URu2Zn (P4/mmm); r2SCAN; volume: 15.7 Å^3/atom